First-principles data

compound & space group & case & theory & δ$_{IS}$ (Sn, rel. to CaSnO$_3$ or SnO$_2$) [mm/s] & quadrupole splitting (QS) at the Sn site [mm/s] & EFG V$_{zz}$ (Sn) [×10²¹ V/m²] & (V$_{xx}$ − V$_{yy}$)/V$_{zz}$ at the Sn site \\
\hline
Ag$_2$SnSbSe$_4$ & I4/mmm & tin-119 Mössbauer spectra & r2SCAN+rVV10 & 3.15 & 0.27 & -3.26 & 0.00 \\
MgCrSn$_4$ & I4/mcm & tin-119 Mössbauer spectra & r²SCAN & 2.39 & 0.98 & -11.8 & 0.22 \\
YMgSn & Pnma & tin-119 Mössbauer spectra & r²SCAN & 1.77 & -0.95 & 11.5 & 0.02 \\
Hf$_6$NbSn$_2$ & P$\bar{6}$2m & tin-119 Mössbauer spectra & r²SCAN & 1.62 & -0.34 & 4.06 & 0.00 \\